Computed values

r2SCAN meta-GGA run on ScRu4Sn3 (space group I4/mmm) finished: unit cell volume = 259.8 Å³, number of formula units Z = 2
DFT (PBEsol) run on scandium polonide (ScPo) (space group P63/mmc) finished: unit cell volume (4 atoms) = 107.6 Å³, volume per atom = 26.91 Å³
DFT-LDA run on ilmenite-type potassium metaantimonate finished: cell volume V (hexagonal axes) = 452.3 Å³, number of formula units Z = 6
PET-OMAD-S (machine-learned potential) run on La4Cs4Se3STe4 (space group R3m) finished: volume of the unit cell (hexagonal axes) = 1806 Å³, number of atoms in the cell = 48
r2SCAN meta-GGA run on Al3O3(PO4) (space group R3m) finished: volume of the conventional unit cell (hexagonal axes) = 334.3 Å³, number of formula units Z = 3
r2SCAN meta-GGA run on NbNi5Ga4 (space group R-3m) finished: volume of the unit cell (hexagonal axes, Z = 6) = 750.6 Å³, volume per atom = 12.51 Å³
DFT-LDA run on Sc2GeSe (space group R-3m) finished: conventional cell volume (hexagonal axes, 12 atoms) = 233.1 Å³, volume per atom = 19.43 Å³
DFT-LDA run on sodium yttrium sulfide (NaYS2) (space group P-3m1) finished: unit cell volume = 86.89 Å³, number of formula units Z = 1
r2SCAN meta-GGA run on SrGaN (space group P4/nmm) finished: conventional cell volume (6 atoms) = 112.1 Å³, volume per atom = 18.68 Å³
r2SCAN meta-GGA run on Sc5BN6 (space group R32) finished: conventional cell volume (hexagonal axes, Z = 3) = 449.7 Å³
r²SCAN+rVV10 run on Ac2MgSiN4 (space group P3121) finished: cell volume V (Z = 3) = 376.8 Å³
HSE06 hybrid DFT run on Sc3CoAl3Sn2 (space group P-62m) finished: volume of the conventional unit cell (Z = 1) = 170.0 Å³, volume per atom = 18.89 Å³